AlP2 [P6/mmm]; HISS; unit cell volume (Z = 1): 45.35 Å³; volume per atom: 15.12 Å³
ordered In0.5Ga0.5ClBr [C2/m]; rev-vdW-DF2; volume of the conventional unit cell (12 atoms): 322.7 Å³
La3Ni4Zn4 [Immm]; r²SCAN; unit-cell volume: 403.7 Å³; number of formula units Z: 2; volume per atom: 18.35 Å³
rhombohedral BiFeO3 [R3c]; r2SCAN+U; unit cell volume (hexagonal axes): 375.9 Å³; number of atoms in the cell: 30
Hf2RhGa [P4/mmm]; r2SCAN+SOC; volume of the unit cell: 70.61 Å³; number of formula units Z: 1; volume per atom: 17.65 Å³
TiTa2W3 [P-3m1]; r2SCAN+SOC; cell volume V: 99.27 Å³; number of formula units Z: 1; volume per atom: 16.54 Å³
Sr4Cr3O9 [P3]; r²SCAN; unit cell volume (Z = 3): 622.1 Å³
ordered MoTe1.75Se0.25 [Cm]; rev-vdW-DF2; cell volume (24 atoms): 594.5 Å³; volume per atom: 24.77 Å³
C2H3CuN4 [P21/c]; r2SCAN+rVV10; unit cell volume: 738.4 Å³; number of atoms in the cell: 80
Ti6InBi [Pm-3]; r²SCAN; volume of the conventional unit cell (Z = 1): 149.6 Å³
Pd2SnGe [Pmn21]; DFT-LDA; cell volume: 135.6 Å³; number of formula units Z: 2; volume per atom: 16.95 Å³
WAu6Sn [P4/mmm]; r²SCAN; unit cell volume (8 atoms): 144.1 Å³
Zr2N2Te [P63/mmc]; HSE; unit cell volume: 164.9 Å³; number of formula units Z: 2; volume per atom: 16.49 Å³
Sr2BaPbTe4 [P2/m]; GGA-PBEsol; conventional cell volume (Z = 1): 295.8 Å³
HfZr3Se8 [I-42m]; GGA-PBEsol; volume of the conventional unit cell: 559.1 Å³; number of formula units Z: 2; volume per atom: 23.30 Å³
alumotantite (AlTaO4); r²SCAN; volume of the conventional unit cell: 240.2 Å³; number of formula units Z: 4